Sc2RhGa (P4/mmm) | DFT-r2SCAN | net moment per formula unit 0.00 μB
CoPd2Ni (P4/mmm, tetragonal) | LDA (VWN) | magnetic moment 3.31 μB/formula unit
Ca4Ni3CoSi8O24 (P2) | r²SCAN+U | magnetic moment per formula unit 1.00 μB
KUBS4 (P21/m, monoclinic) | DFT-r2SCAN | total magnetic moment per formula unit 2.00 μB
Ag2IrCl6 (R-3) | r²SCAN+rVV10 | magnetic moment 1.00 μB per formula unit
tantalum digermanide (I4/mmm, tetragonal) | DFT-r2SCAN | magnetic moment per formula unit 0.00 μB
Heusler TiCo2Ge | r²SCAN+SOC | total magnetic moment 2.00 μB per formula unit
FeBe3 (P4/mmm) | rev-vdW-DF2 (remark: not the ground state) | magnetic moment per formula unit 0.00 μB
CsMnVCl6 (P312, trigonal) | DFT-HSE06 (remark: another spin order may be lower) | total magnetic moment 7.00 μB per formula unit
PbMnF6 (Fm-3m, cubic) | DFT-r2SCAN | total spin moment 0.00 μB per formula unit
YZr2N (P-3m1) | DFT-r2SCAN | net moment 0.00 μB/formula unit
WMoO4 (P-1, triclinic) | r²SCANh | total magnetic moment per formula unit 0.00 μB
Ti8RuCu2Te (P-1, triclinic) | HSE06+D3 | magnetic moment per formula unit 0.00 μB
In31MoO32 (P4mm, tetragonal) | DFT-r2SCAN (remark: the magnetic order is undecided) | net moment per formula unit 3.00 μB
MnSnSb2O8 (Cmmm, orthorhombic) | DFT-r2SCAN | total magnetic moment 0.00 μB/formula unit
Ba3Fe2TeO9 (P63mc, hexagonal) | PBE+U | total magnetic moment 0.00 μB/formula unit